Within HSE06, tetragonal Zr₂N₂O (#139) is found to have a unit cell volume (Z = 2) of 176.1 Å³. monoclinic SnZn₂Au₈ (#12) was studied in r2SCAN, where its volume of the unit cell equals 387.2 Å³, its number of atoms in the cell equals 22 and its volume per atom equals 17.60 Å³. NaLi2AgI4 (I-42m) was studied in r2SCAN+SOC, where its conventional cell volume equals 580.0 Å³, its number of atoms in the cell equals 16 and its volume per atom equals 36.25 Å³. Within PBEsol, B2 NiAl (Pm-3m) is found to have a unit-cell volume of 23.44 Å³, a number of formula units Z of 1 and a volume per atom of 11.72 Å³. Within LDA, alpha-HgI₂ is found to have a volume of the unit cell of 224.8 Å³, a number of formula units Z of 2 and a volume per atom of 37.47 Å³. Mg3Hg2ZnS6 (P3m1) was studied in HISS+SOC, where its cell volume (Z = 1) equals 275.0 Å³ and its volume per atom equals 22.91 Å³. Within LDA, tetragonal Na₂IBr (#123) is found to have a unit cell volume of 110.5 Å³ and a number of formula units Z of 1. Within HSE06, orthorhombic BaO₃ (#41) is found to have a conventional cell volume of 272.0 Å³, a number of formula units Z of 4 and a volume per atom of 17.00 Å³. Within PET-OMat-S (machine-learned potential), Ni3Cu (Cmmm) is found to have a cell volume of 87.68 Å³ and a number of atoms in the cell of 8. Within r2SCAN+D3(BJ), orthorhombic PdIrLa₂ (#38) is found to have a volume of the unit cell (8 atoms) of 192.8 Å³. rhombohedral NaGeP (#160) was studied in r2SCAN, where its conventional cell volume (hexagonal axes) equals 194.8 Å³ and its number of formula units Z equals 3. Within PBE, tetragonal TaScBa₂O₆ (#123) is found to have a unit-cell volume of 142.9 Å³, a number of atoms in the cell of 10 and a volume per atom of 14.29 Å³. Within PBEsol, monoclinic Zn₂Cd₂Se₃Te (#6) is found to have a unit cell volume (8 atoms) of 211.6 Å³ and a volume per atom of 26.45 Å³. triclinic In₂Cu₂STe₂Se (#1) was studied in PET-MAD-S 1.6 (machine-learned potential), where its unit-cell volume equals 210.4 Å³, its number of formula units Z equals 1 and its volume per atom equals 26.30 Å³. Within r2SCAN, cubic ZnTi₆Ge (#200) is found to have a cell volume V of 127.8 Å³, a number of formula units Z of 1 and a volume per atom of 15.97 Å³. hexagonal Sc₂Se₃O₉ (#176) was studied in r2SCAN+rVV10, where its cell volume equals 424.5 Å³, its number of formula units Z equals 2 and its volume per atom equals 15.16 Å³.